[DFT (r2SCAN)] CdCo2S3 (space group #9): shear elastic modulus = 27 GPa, Young's modulus E = 72 GPa
[DFT (r2SCAN)] ZrTaCo4 (space group #216): shear elastic modulus = 80.2 GPa, Young's modulus E = 212 GPa, Poisson's coefficient ν = 0.32, calculated density = 10.5 g/cc, K = 199 GPa, elastic anisotropy (universal index) = 0.22
[DFT (r2SCAN)] Sc2ZrCu3Al3 (space group #38): shear elastic modulus = 56.9 GPa, Young's modulus E = 146 GPa, Poisson's coefficient ν = 0.29, calculated density = 5.05 g/cc, K = 114 GPa, elastic anisotropy (universal index) = 2.7
[DFT (r2SCAN)] BaTe3O8 (space group #15): shear elastic modulus = 26.8 GPa, Young's modulus E = 65.5 GPa, Poisson's coefficient ν = 0.22, calculated density = 5.64 g/cc, K = 34.9 GPa, elastic anisotropy (universal index) = 1.4
[DFT (r2SCAN)] Ni4Cu3 (space group #139): shear elastic modulus = 81.8 GPa, Young's modulus E = 215 GPa, Poisson's coefficient ν = 0.31, calculated density = 9.26 g/cc, K = 192 GPa, elastic anisotropy (universal index) = 1.0
[DFT (r2SCAN)] Zr2MoGe6 (space group C222): shear elastic modulus = 101 GPa, Young's modulus E = 243 GPa, Poisson's coefficient ν = 0.20, calculated density = 7.75 g/cc, K = 134 GPa, elastic anisotropy (universal index) = 0.12
[DFT (r2SCAN)] YMgPt2Ga4 (space group #38): shear elastic modulus = 46.7 GPa, Young's modulus E = 123 GPa, Poisson's coefficient ν = 0.31, calculated density = 9.16 g/cc, K = 108 GPa, elastic anisotropy (universal index) = 0.92
[r²SCAN+rVV10] Tl2ZnSnTe4 (space group #121): shear elastic modulus = 16.1 GPa, Young's modulus E = 40.5 GPa, Poisson's coefficient ν = 0.26, calculated density = 7.26 g/cc, K = 27.7 GPa, elastic anisotropy (universal index) = 0.22